Ni2Ga2Al in No. 164 by PET-OMAD-S (machine-learned potential) → unit cell volume (Z = 1) 67.23 Å³, volume per atom 13.45 Å³
ZnWSe4 in No. 15 by rev-vdW-DF2 → unit cell volume 606.3 Å³, number of formula units Z 4
MnSnAl in No. 131 by HSE12s (remark: doubtful) → unit cell volume (6 atoms) 132.6 Å³
DyAl3 in Pm-3m by r²SCAN → conventional cell volume (4 atoms) 75.80 Å³
TaNb2C3 in No. 71 by GGA-PBE → cell volume V (12 atoms) 134.6 Å³
α-MoO3 by HSEsol → volume of the conventional unit cell (16 atoms) 216.5 Å³
K4S3Cl2 in No. 62 by r2SCAN+rVV10 → volume of the conventional unit cell 1021 Å³, number of formula units Z 4
Ge2H3Cl2 in No. 146 by r2SCAN+D4 → unit cell volume (hexagonal axes, 42 atoms) 846.3 Å³, volume per atom 20.15 Å³
CsRbAg6Se4 in No. 8 by SevenNet-l3i5 (machine-learned potential) → unit cell volume 643.8 Å³, number of formula units Z 2
B2NP in No. 187 by r2SCAN+D4 → unit cell volume 53.39 Å³, number of atoms in the cell 4
Ga2Al2B2AsP5 in C2 by r²SCAN → unit cell volume 422.8 Å³, number of atoms in the cell 24
CaAl2O4 in No. 227 by r²SCAN → unit-cell volume 602.6 Å³, number of formula units Z 8
SrNiSeO6 in No. 149 by HISS+SOC → unit cell volume 107.3 Å³, number of formula units Z 1
HfNbV4 in No. 216 by LDA → conventional cell volume 354.5 Å³, number of atoms in the cell 24, volume per atom 14.77 Å³
K2PbHfSe4 in No. 10 by r2SCANh → volume of the conventional unit cell (Z = 1) 229.8 Å³, volume per atom 28.72 Å³
Au2ZnAl in No. 164 by GGA-PBE → conventional cell volume (4 atoms) 74.96 Å³
RhVS4 in No. 11 by r2SCAN+rVV10 → cell volume (24 atoms) 403.7 Å³
Ruddlesden-Popper Ba2SnO4 by PET-OMat-S (machine-learned potential) → volume of the unit cell 239.6 Å³, number of formula units Z 2
FeSi2 in Fm-3m by PET-OMat-S (machine-learned potential) → volume of the unit cell (Z = 4) 157.6 Å³, volume per atom 13.13 Å³
Y3Cr5O12 in No. 230 by r²SCAN → unit cell volume 1898 Å³, number of atoms in the cell 160
CuAg3Au3Ga2 in P-62m by r²SCAN → unit cell volume 147.2 Å³, number of formula units Z 1
chalcopyrite CuGaSe2 by PET-OMat-S (machine-learned potential) → unit cell volume 361.9 Å³, number of formula units Z 4
OsBeSi in P4/nmm by r²SCAN → cell volume V 69.78 Å³, number of formula units Z 2, volume per atom 11.63 Å³
CoNi7B4 in No. 38 by PET-OMat-S (machine-learned potential) → cell volume V 209.1 Å³, number of atoms in the cell 24
ZrNbSe in No. 129 by r²SCAN → unit cell volume 124.6 Å³, number of formula units Z 2
Ti3O in No. 167 by GFN1-xTB (tight binding) → unit cell volume (hexagonal axes, 24 atoms) 336.0 Å³
Al3PSb2 in No. 156 by GGA-PBEsol → unit-cell volume 156.4 Å³, number of formula units Z 1
L10 NiFe in P4/mmm by MEAM (force field) → cell volume V 23.02 Å³, number of atoms in the cell 2
Ca3Au2Zn9 in No. 71 by r²SCAN → unit cell volume (28 atoms) 513.8 Å³
gamma′-Ni3Al in No. 221 by MACE-MPA-0 (machine-learned potential) → volume of the unit cell 45.17 Å³, number of atoms in the cell 4, volume per atom 11.29 Å³
Mg4Ga6Te13 in I-43m by r2SCANh → unit cell volume (Z = 2) 1702 Å³
In2Hf2(Se2)(P2Se6)Se4 in No. 2 by r2SCAN+rVV10 → unit-cell volume 938.9 Å³, number of formula units Z 2, volume per atom 26.08 Å³